Calculated properties

Calculations on tetragonal sodium dysprosium copper fluoride (NaDyCu₂F₈) (No. 97) with r2SCAN meta-GGA yield a total mag. moment w/o 4f contribution of 0.00 μB per formula unit.

With r²SCAN+U, we obtain for orthorhombic Ra₂DyCu₂CoO₇ (No. 47) a total mag. moment w/o 4f contribution of 0.00 μB per formula unit.